Simulation summary

Q: What does r²SCAN give for intermetallic Mg3FeRh4 [Pmmm]?
A: The elastic constant (C44) is 60.8 GPa, the elastic constant (C55) is 87.9 GPa and the elastic constant (C66) is 87.6 GPa.

Task: estimate the r2SCAN+rVV10 result for Rb2WS4 (rubidium tetrathiotungstate) [Pnma].
Answer: elastic constant (C11) 35.9 GPa, elastic constant (C12) 9.8 GPa, elastic constant (C13) 11.9 GPa, elastic constant (C22) 39.6 GPa, elastic constant (C23) 8.5 GPa and elastic constant (C33) 34.4 GPa

Q: What does r²SCAN give for V4Mn3Fe [Pmmm]?
A: The elastic constant (C11) is 202 GPa, the elastic constant (C12) is 40.9 GPa, the elastic constant (C13) is 43.9 GPa, the elastic constant (C22) is 218 GPa, the elastic constant (C23) is 41.0 GPa and the elastic constant (C33) is 216 GPa.

Task: estimate the r²SCAN result for intermetallic FeCo8 [I4/mmm].
Answer: elastic constant (C11) 352 GPa, elastic constant (C12) 86.1 GPa, elastic constant (C13) 179 GPa, elastic constant (C33) 256 GPa, elastic constant (C44) 140 GPa and elastic constant (C66) 34.1 GPa

Task: estimate the r²SCAN result for YPd5Te (yttrium palladium telluride) [P4/mmm].
Answer: elastic constant (C11) 160 GPa, elastic constant (C12) 105 GPa, elastic constant (C13) 118 GPa, elastic constant (C33) 150 GPa, elastic constant (C44) 54.0 GPa and elastic constant (C66) 43.6 GPa

Task: estimate the r²SCAN result for Mg2OSe [Pmmn].
Answer: elastic constant (C11) 144 GPa, elastic constant (C12) 68.5 GPa, elastic constant (C13) 47.0 GPa, elastic constant (C22) 198 GPa, elastic constant (C23) 53.6 GPa and elastic constant (C33) 146 GPa

Task: estimate the r²SCAN result for Sc2Pd2Zn [Immm].
Answer: elastic constant (C44) 17.4 GPa, elastic constant (C55) 25.7 GPa and elastic constant (C66) 49.7 GPa

Task: estimate the r²SCAN result for intermetallic Zr3TiMn8 [P1].
Answer: elastic constant (C45) 0.2 GPa, elastic constant (C46) 0.9 GPa and elastic constant (C56) 8.7 GPa

Q: What does r2SCAN+rVV10 give for Rb4RhGeCl12 [P4/mmm]?
A: The elastic constant (C11) is 34.2 GPa, the elastic constant (C12) is 4.9 GPa, the elastic constant (C13) is 15.5 GPa, the elastic constant (C33) is 29.7 GPa, the elastic constant (C44) is 13.0 GPa and the elastic constant (C66) is 6.4 GPa.

Q: What does r²SCAN give for intermetallic Sr2Ir2InSn3 [Cm]?
A: The elastic constant (C44) is 67.1 GPa, the elastic constant (C55) is 35.5 GPa, the elastic constant (C66) is 30.8 GPa, the elastic constant (C15) is -0.5 GPa, the elastic constant (C25) is 1.4 GPa and the elastic constant (C35) is 0.1 GPa.

Task: estimate the r²SCAN result for Pb2(SeO4)F2 [C2/c].
Answer: elastic constant (C44) 26.1 GPa, elastic constant (C55) 17.1 GPa, elastic constant (C66) 22.2 GPa, elastic constant (C15) -13.8 GPa, elastic constant (C25) 3.2 GPa and elastic constant (C35) 2.0 GPa

Q: What does r²SCAN give for Zr5Te (zirconium telluride) [C2/m]?
A: The elastic constant (C11) is 117 GPa, the elastic constant (C12) is 97.7 GPa, the elastic constant (C13) is 72.3 GPa, the elastic constant (C22) is 142 GPa, the elastic constant (C23) is 56.6 GPa and the elastic constant (C33) is 153 GPa.

Task: estimate the r²SCAN result for Mn2CoInC (manganese cobalt indium carbide) [P4/mmm].
Answer: elastic constant (C11) 273 GPa, elastic constant (C12) 69.1 GPa, elastic constant (C13) 96.6 GPa, elastic constant (C33) 272 GPa, elastic constant (C44) 76.1 GPa and elastic constant (C66) 70.3 GPa

Task: estimate the r²SCAN result for TaFe2B [Cmcm].
Answer: elastic constant (C44) 163 GPa, elastic constant (C55) 194 GPa and elastic constant (C66) 203 GPa

Q: What does r²SCAN give for HfTiN (hafnium titanium nitride) [Cmmm]?
A: The elastic constant (C11) is 371 GPa, the elastic constant (C12) is 110 GPa, the elastic constant (C13) is 96.4 GPa, the elastic constant (C22) is 422 GPa, the elastic constant (C23) is 119 GPa and the elastic constant (C33) is 433 GPa.

Task: estimate the r²SCAN result for intermetallic Sc2IrPt [P4/mmm].
Answer: elastic constant (C11) 258 GPa, elastic constant (C12) 110 GPa, elastic constant (C13) 129 GPa, elastic constant (C33) 234 GPa, elastic constant (C44) 68.2 GPa and elastic constant (C66) 10.9 GPa

Q: What does r²SCAN give for intermetallic Rh5CuIn6 [P2/m]?
A: The elastic constant (C46) is 5.8 GPa.

Q: What does r²SCAN give for La3(BO3)S3 [P-1]?
A: The elastic constant (C45) is 3.0 GPa, the elastic constant (C46) is 1.2 GPa and the elastic constant (C56) is -2.9 GPa.

Task: estimate the r²SCAN result for intermetallic Y2AuAl [Amm2].
Answer: elastic constant (C44) 19.7 GPa, elastic constant (C55) 54.1 GPa and elastic constant (C66) 64.3 GPa

Q: What does r²SCAN give for La2AlSi (lanthanum aluminum silicide) [Amm2]?
A: The elastic constant (C11) is 119 GPa, the elastic constant (C12) is 34.3 GPa, the elastic constant (C13) is 25.4 GPa, the elastic constant (C22) is 92.3 GPa, the elastic constant (C23) is 38.6 GPa and the elastic constant (C33) is 109 GPa.

Task: estimate the r²SCAN result for intermetallic Ta2Nb6W [P-1].
Answer: elastic constant (C24) -1.3 GPa, elastic constant (C25) -11.6 GPa, elastic constant (C26) -7.9 GPa, elastic constant (C34) -1.7 GPa, elastic constant (C35) 12.1 GPa and elastic constant (C36) 6.9 GPa

Q: What does r2SCAN+U give for CaCo(SeO4)2 [R-3]?
A: The elastic constant (C11) is 123 GPa, the elastic constant (C12) is 63.0 GPa, the elastic constant (C13) is 39.5 GPa, the elastic constant (C33) is 88.0 GPa, the elastic constant (C44) is 31.6 GPa and the elastic constant (C14) is 8.3 GPa.

Q: What does r²SCAN give for intermetallic Sr2MgAu2Zn [Ibam]?
A: The elastic constant (C44) is 22.3 GPa, the elastic constant (C55) is 16.8 GPa and the elastic constant (C66) is 22.2 GPa.

Q: What does r²SCAN give for EuAl2Ge (europium aluminum germanide) [Pnma]?
A: The elastic constant (C11) is 112 GPa, the elastic constant (C12) is 38.4 GPa, the elastic constant (C13) is 20.9 GPa, the elastic constant (C22) is 106 GPa, the elastic constant (C23) is 26.0 GPa and the elastic constant (C33) is 153 GPa.